DFT results

YPtIn [P$\bar{6}$2m] by DFT (r2SCAN) → isochoric heat capacity (50 K) 35.1 J/(mol K), isochoric heat capacity (100 K) 59.7 J/(mol K), isochoric heat capacity (200 K) 70.5 J/(mol K), isochoric heat capacity (298 K) 72.9 J/(mol K), isochoric heat capacity (600 K) 74.4 J/(mol K), isochoric heat capacity (1000 K) 74.7 J/(mol K)
LaRuIr$_{2}$Al$_{4}$ [R$\bar{3}$m] by DFT (r2SCAN) → energy above hull 63 meV/atom, cohesive energy 5.71 eV/atom, states at Fermi level 0.41 per eV per atom, unenhanced Sommerfeld coefficient 7.68 mJ/(mol K²), density 8.76 g/cm³, formation energy with spin-orbit coupling -0.845 eV/atom
HfZrFe [C2/m] by DFT (r2SCAN) → energy above hull 148 meV/atom, cohesive energy 5.57 eV/atom, states at Fermi level 0.73 per eV per atom, unenhanced Sommerfeld coefficient 5.19 mJ/(mol K²), density 9.61 g/cm³, formation energy with spin-orbit coupling -0.001 eV/atom
TiNbCN [Pmm2] by PBEsol+DMFT → electronic heat capacity coefficient γ 8.424 mJ/(mol K²)
CrIr3 [Pm-3m], -0.75% uniaxial strain along [111] by PBEsol+DMFT → electronic heat capacity coefficient γ 17.480 mJ/(mol K²)
Ba$_{2}$Sc$_{2}$Bi$_{2}$S [I4/mmm] by r2SCAN+rVV10 → energy above hull 21 meV/atom, cohesive energy 4.35 eV/atom, states at Fermi level 0.92 per eV per atom, unenhanced Sommerfeld coefficient 15.12 mJ/(mol K²), density 6.18 g/cm³, formation energy with spin-orbit coupling -1.328 eV/atom
Zr2MoCN [C2, #5] by PBEsol+DMFT → electronic heat capacity coefficient γ 4.320 mJ/(mol K²)
MgVO$_{2}$ [R$\bar{3}$m] by r2SCAN+U → isochoric heat capacity (50 K) 3.2 J/(mol K), isochoric heat capacity (100 K) 20.0 J/(mol K), isochoric heat capacity (200 K) 56.8 J/(mol K), isochoric heat capacity (298 K) 75.6 J/(mol K), isochoric heat capacity (600 K) 92.8 J/(mol K), isochoric heat capacity (1000 K) 97.2 J/(mol K)